DFT results

Compound  Symmetry  Functional  Result
Tl4Ta2S11  P-1  HSEsol  cell volume V 873.5 Å³; number of formula units Z 2; volume per atom 25.69 Å³
Y3MgCo2  P4/mmm  r2SCAN meta-GGA  unit cell volume 135.0 Å³; number of atoms in the cell 6
Mn2ScMoO6  R3  r2SCAN meta-GGA  conventional cell volume (hexagonal axes) 339.6 Å³; number of formula units Z 3; volume per atom 11.32 Å³
Mg3ZnSe3Te  Pm  r2SCAN meta-GGA  conventional cell volume 216.2 Å³; number of formula units Z 1